According to PBEsol, B2NP [Pmn21, No. 31] (-0.75% axial strain in the [010] direction) has a volume of 8.5 Å³ per atom.
According to r2SCAN, HfZrMo [I4mm] has an electrons per atom (filled shells, Hf 5d) of 2.9, a band centre from the Fermi level (filled shells, Hf 5d) of -1.64 eV, an electrons per atom (filled shells, Zr 4d) of 3.0, a band centre from the Fermi level (filled shells, Zr 4d) of -1.60 eV, an electrons per atom (filled shells, Mo 4d) of 5.4 and a band centre from the Fermi level (filled shells, Mo 4d) of -1.57 eV.
According to r²SCAN+U, Sr3La2CoFe4O15 [R-3m, No. 166] (remark: has imaginary modes; may be too low, without LO-TO splitting) has a highest phonon frequency of 629 cm-1.
At the r2SCAN level, Ca2Ni3Ga9 [C2/c, No. 15] shows a states at the Fermi level per eV per atom of its element (Ca 3d) of 0.22, a states at the Fermi level per eV per atom of its element (Ni 3d) of 0.18, a states at the Fermi level per eV per atom of its element (Ga 4s) of 0.028 and a states at the Fermi level per eV per atom of its element (Ga 4p) of 0.12.